the Rh (100)–1L GeSe interface was studied in r2SCAN+rVV10 with HSE06 band edges (remark: the sheet didn't stay whole; this method failed a lab check: a barrier's change between two contacts, against spectra), where its electron barrier equals 0.628 eV and its hole barrier equals 1.242 eV.
Fm-3m TiN (100) on top of Cmcm InBr (010) was studied in r2SCAN+rVV10 with HSE06 band edges (remark: this method failed a lab check: a barrier's change between two metals on one substrate), where its electron barrier equals -0.03 eV and its hole barrier equals 1.34 eV.
Im-3m V (110) on top of C2/c MgGeO3 (11-1) was studied in r2SCAN+rVV10 with HSE06 band edges (remark: this method failed a lab check: a barrier's change between two metals on one substrate), where its electron barrier equals 0.24 eV and its hole barrier equals 4.34 eV.
Within r2SCAN with HSE06 band edges, a CuSe2 contact on 6H-SiC (000-1) (remark: this method failed its lab check) is found to have an electron barrier of 1.58 eV and a hole barrier of 1.33 eV.
a VNi2Ga contact on β-Ga2O3 (001) was studied in r2SCAN with HSE06 band edges (remark: this method failed its lab check), where its electron barrier equals 0.60 eV and its hole barrier equals 3.59 eV.
Within r2SCAN+rVV10 with HSE06 band edges, P4/mmm MnIr (110) on top of Pnma Sb2S3 (100) (remark: this method failed a lab check: a barrier's change between two metals on one substrate) is found to have an electron barrier of 1.38 eV and a hole barrier of 0.402 eV.
Within r2SCAN+rVV10 with HSE06 band edges, the Nb2CS2–1L MoSSe (S side down) interface (remark: this method failed a lab check: a barrier's change between two contacts, against spectra) is found to have an electron barrier of 1.155 eV and a hole barrier of 0.792 eV.
Zr5Si3 on Si(111), with segregated Sn was studied in r2SCAN with HSE06 band edges (remark: this method failed its lab check), where its electron barrier equals 0.35 eV and its hole barrier equals 0.77 eV.